triclinic C₁₀H₁₂F₆FeN₄O₆S₂ (P1̄) / r2SCAN+rVV10 / formation energy from the elements: -0.7 eV/atom
orthorhombic Mg₃Ag₃Au₂ (Pmmm) / r²SCAN / formation energy from the elements: -0.3 eV/atom
monoclinic TiPd₃In (C2/c) / r²SCAN / formation energy from the elements: -0.6 eV/atom
rhombohedral Y₄Ir₃Ag (R3̄m) / r²SCAN / formation energy from the elements: -0.8 eV/atom
CsCl-type TmAu / rVV10 / formation energy from the elements: -0.9 eV/atom
trigonal HfTi₂Au₉ (P3̄m1) / GGA-PBEsol / formation energy from the elements: -0.2 eV/atom
orthorhombic RbKSe₃ (Cmc2₁) / r2SCAN+rVV10 / formation energy from the elements: -1.0 eV/atom
rhombohedral Mg₃Zn₂O₄ (R3̄m), spin polarisation off / r²SCAN / formation energy from the elements: -2.2 eV/atom
MoSi2-type Ti2Pd (I4/mmm) / MACE-MPA-0 (machine-learned potential) / formation energy from the elements: -0.5 eV/atom
monoclinic As₂Te₅ (C2/m) / SOGGA (remark: doubtful: it includes the strain energy of another functional's geometry) / formation energy from the elements: 0.1 eV/atom
CaZn2Al2 (P4/nmm) / r²SCAN / formation energy from the elements: -0.3 eV/atom
CdGa4As4Se (R3m) / HSE06+D3 / formation energy from the elements: -0.5 eV/atom
monoclinic CrNi₃Pt (C2/m) / r²SCAN / formation energy from the elements: -0.1 eV/atom
cubic Ru₂TaIn (Fm3̄m) / r²SCAN / formation energy from the elements: -0.4 eV/atom
monoclinic Ca₂Ag₃In₂ (C2/m) / r²SCAN / formation energy from the elements: -0.3 eV/atom
orthorhombic ZrNiAg₂ (Cmcm) / r²SCAN / formation energy from the elements: -0.1 eV/atom
Nb4Ru5Ag (C2/m) / DFT-LDA (remark: doubtful: it includes the strain energy of another functional's geometry) / formation energy from the elements: -0.1 eV/atom
K2B4O7 (P-1) / r²SCAN / formation energy from the elements: -2.6 eV/atom; vs measured: K2B4O7 (phase not stated): formation enthalpy -796.9 kcal/mol (polycrystal, 298 K, solution calorimetry)
trigonal Na₂Pb₂Ge₂O₇ (P3̄) / r²SCAN / formation energy from the elements: -1.7 eV/atom
monoclinic CaAgZnSi₂ (C2) / SevenNet-l3i5 (machine-learned potential) / formation energy from the elements: -0.3 eV/atom
tetragonal Rb₂CuHgCl₆ (I4/mmm) / r2SCAN+rVV10 / formation energy from the elements: -1.4 eV/atom
monoclinic Ni₃CuGe₃Si (Pm) / r2SCAN+rVV10 / formation energy from the elements: -0.2 eV/atom
orthorhombic Ca₂NbO₄ (Pbam) / r²SCAN / formation energy from the elements: -3.1 eV/atom
rhombohedral Pb₃Cd₂Se₅ (R3̄m) / HSE / formation energy from the elements: -0.6 eV/atom
tetragonal NaMn₇Ir₆As (P4/nmm) / r²SCAN / formation energy from the elements: -0.5 eV/atom
BiAsS3 (Pnma) / r2SCAN+rVV10 / formation energy from the elements: -0.3 eV/atom
monoclinic TlPb₂MnCl₈ (P2/m) / r2SCAN+U+rVV10 / formation energy from the elements: -1.2 eV/atom
tetragonal ThIrSi₃ (I4mm) / r²SCAN / formation energy from the elements: -0.9 eV/atom
trigonal LiAc₃Fe₂O₉ (P3̄m1) / r2SCAN+U / formation energy from the elements: -2.8 eV/atom
hexagonal Hf₃GaC₂ (P6₃/mmc) / r²SCAN / formation energy from the elements: -1.0 eV/atom
Cu2ZnO2 (P-3m1) / r²SCAN / formation energy from the elements: -0.7 eV/atom
trigonal CaCu₂S₂ (P3̄m1) / r2SCAN+rVV10 / formation energy from the elements: -1.1 eV/atom